Computed values

Q: What does DFT-PBE give for Sc [P6/mmm]?
A: The volume of the conventional unit cell (3 atoms) is 73.52 Å³ and the volume per atom is 24.51 Å³.